Simulation summary

CuHg<sub>2</sub>GaS<sub>4</sub> [I-4] | DFT (PBEsol) | formation energy per atom -0.4 eV atom⁻¹
Cs<sub>3</sub>Na<sub>3</sub>MgBr<sub>8</sub> [R-3m] | hybrid DFT (HSE06) | calculated energy gap 5.1 eV
La<sub>2</sub>Ti<sub>2</sub>SiO<sub>9</sub> [C2/m], aluminum substituting for silicon (Al<sub>Si</sub>) | r2SCAN with HSE06 band edges | emission bandwidth at 300 K for electron capture by a center of charge 0 0.75 eV
non-crystalline Zr-Si (39 at.% Si, balance Zr) | DFT (r2SCAN) (remark: a learned potential made the glass) | harmonic heat capacity at 500 K 0.362 kJ/(kg K) | harmonic heat capacity at 600 K 0.365 kJ/(kg K)